crystal & space group & case & theory & remark & defect formation energy [eV] \\
\hline
tetragonal Pt$_{9}$CuIn$_{2}$ & P4/mmm, no. 123 & neutral carbon interstitial (C$_{i}$), 24-atom supercell, elemental reference states & TM & - & 1.37 \\
trigonal Y$_{3}$PtZn$_{2}$ & P$\bar{3}$m1, no. 164 & neutral yttrium-site vacancy (V$_{Y}$) (8-fold site), 36-atom supercell, elemental reference states & r2SCAN & doubtful & 2.49 \\
orthorhombic TiBi$_{2}$ & Fddd, no. 70 & neutral titanium-site vacancy (V$_{Ti}$), Ti-rich conditions & r2SCAN & - & 0.89 \\
monoclinic ordered SnS$_{0.75}$Se$_{0.75}$Te$_{0.5}$ & Pm, no. 6 & neutral tin-site vacancy (V$_{Sn}$) (next to 2 S and 4 Se), 24-atom supercell, elemental reference states & r²SCAN+D3(BJ) & doubtful: a reported test of magnetic order or of stability may not show what is said of it & 3.54 \\
rhombohedral K$_{4}$NdDy$_{3}$Te$_{8}$ & R$\bar{3}$m, no. 166 & neutral dysprosium-site vacancy (V$_{Dy}$), Dy-rich conditions & r²SCAN+rVV10 & - & 7.41 \\
La4PtZn3 & P4/mmm & neutral Pt vacancy, 32-atom cell, from the pure elements & MACE-MPA-0 (machine-learned potential) & - & 2.35 \\
triclinic ordered Hf$_{0.75}$Zr$_{0.25}$S$_{0.5}$Se$_{1.5}$ & P1, no. 1 & neutral selenium-site vacancy (V$_{Se}$) (site 4 of 4), 36-atom supercell, elemental reference states & SevenNet-l3i5+D3(BJ) (machine-learned potential) & - & 2.49 \\
tetragonal Ca$_{2}$Rh$_{3}$AlSi$_{4}$ & P$\bar{4}$m2, no. 115 & neutral rhodium-site vacancy (V$_{Rh}$) (5-fold site), 30-atom supercell, elemental reference states & r²SCAN+SOC & doubtful: it includes the strain energy of another functional's geometry & 2.25 \\
orthorhombic SnSi$_{5}$CGe$_{5}$ & Pmm2, no. 25 & neutral silicon-on-tin antisite defect (Si$_{Sn}$), 48-atom supercell, elemental reference states & HSE06 & doubtful: it includes the strain energy of another functional's geometry & -0.58 \\
Ti3SnO8 & Cmmm & neutral Ti vacancy, Ti-rich & r2SCAN & - & 14.20 \\
A-site-ordered perovskite YCu$_{3}$V$_{4}$O$_{12}$ & - & neutral oxygen-site vacancy (v$_{O}$), O-rich conditions & r2SCAN & - & 3.88 \\
tetragonal ScSbO$_{4}$ & I4$_{1}$md, no. 109 & neutral scandium-on-antimony antisite defect (Sc$_{Sb}$), 24-atom supercell, elemental reference states & HSE06 & doubtful: it includes the strain energy of another functional's geometry & -1.70 \\